Simulation summary

MnPd<sub>4</sub>Sn (C2/m, no. 12) | r2SCAN + spin-orbit coupling | MAE/V 0.35 MJ/m³ | E<sub>MAE</sub> 0.20 meV per magnetic atom
V<sub>6</sub>Mn<sub>5</sub>Ru (Immm, no. 71) | r2SCAN + spin-orbit coupling | MAE/V 0.11 MJ/m³ | E<sub>MAE</sub> 0.010 meV per magnetic atom | spin-only magnetisation 0.06 T
BaCaMnTe<sub>3</sub> (Cmcm, no. 63) | r2SCAN + spin-orbit coupling | MAE/V 0.097 MJ/m³ | E<sub>MAE</sub> 0.12 meV per magnetic atom
C14H12F2MnO6 (P21/c) | r2SCAN + spin-orbit coupling | MAE/V 0.0043 MJ/m³ | E<sub>MAE</sub> 0.0089 meV per magnetic atom
Ag<sub>3</sub>Mn(IO<sub>3</sub>)<sub>6</sub> (P-1, no. 2) | r2SCAN + spin-orbit coupling | MAE/V 0.28 MJ/m³ | E<sub>MAE</sub> 0.74 meV per magnetic atom | spin-only magnetisation 0.11 T
Fe<sub>2</sub>AuAl<sub>3</sub> (P4/mmm, no. 123) | r2SCAN + spin-orbit coupling | MAE/V 1.17 MJ/m³ | E<sub>MAE</sub> 0.29 meV per magnetic atom
ZrCuSiAs-type LaMnAsO | r2SCAN + spin-orbit coupling | MAE/V 0.36 MJ/m³ | E<sub>MAE</sub> 0.17 meV per magnetic atom
Ni4RuPt3 (C2/m) | r2SCAN + spin-orbit coupling | MAE/V 4.97 MJ/m³ | E<sub>MAE</sub> 0.64 meV per magnetic atom | anisotropy field B<sub>a</sub> 18 T | hardness parameter κ 3.66 | theoretical maximum energy product 93 kJ/m³ | spin-only magnetisation 0.68 T
RbMnAsCl<sub>6</sub> (P312, no. 149) | r2SCAN + spin-orbit coupling | MAE/V 0.0045 MJ/m³ | E<sub>MAE</sub> 0.0074 meV per magnetic atom
MnScInBr<sub>6</sub> (P312, no. 149) | r2SCAN + spin-orbit coupling | MAE/V -0.0055 MJ/m³ | E<sub>MAE</sub> -0.0098 meV per magnetic atom
Cs<sub>2</sub>(AsF<sub>6</sub>)F<sub>2</sub> (C2/m, no. 12) | r2SCAN + spin-orbit coupling | MAE/V 0.0037 MJ/m³ | E<sub>MAE</sub> 0.0028 meV per magnetic atom
Ti<sub>2</sub>CrPd<sub>9</sub> (P4/mmm, no. 123) | r2SCAN + spin-orbit coupling | MAE/V 0.042 MJ/m³ | E<sub>MAE</sub> 0.046 meV per magnetic atom
CoNi<sub>3</sub>Pd (P2<sub>1</sub>/m, no. 11) | r2SCAN + spin-orbit coupling | MAE/V 0.57 MJ/m³ | E<sub>MAE</sub> 0.051 meV per magnetic atom | anisotropy field B<sub>a</sub> 1.6 T | hardness parameter κ 0.94 | theoretical maximum energy product 161 kJ/m³ | spin-only magnetisation 0.90 T
V4Ru5Si (P4/mmm) | r2SCAN + spin-orbit coupling | MAE/V 0.12 MJ/m³ | E<sub>MAE</sub> 0.026 meV per magnetic atom | anisotropy field B<sub>a</sub> 1.1 T | hardness parameter κ 1.41 | theoretical maximum energy product 16 kJ/m³ | spin-only magnetisation 0.28 T
V<sub>2</sub>Pd<sub>6</sub>Cu (Fmmm, no. 69) | r2SCAN + spin-orbit coupling | MAE/V 0.62 MJ/m³ | E<sub>MAE</sub> 0.25 meV per magnetic atom
Nb<sub>4</sub>FeC<sub>2</sub> (Cmcm, no. 63) | r2SCAN + spin-orbit coupling | MAE/V 0.37 MJ/m³ | E<sub>MAE</sub> 0.22 meV per magnetic atom | anisotropy field B<sub>a</sub> 4.4 T | hardness parameter κ 3.24 | theoretical maximum energy product 9 kJ/m³ | spin-only magnetisation 0.21 T